First-principles data

When Ag$_2$Ti(BF$_4$)F$_7$ [#81] is calculated with hybrid DFT (HSE06), the computed least direct gap is 2.78 eV.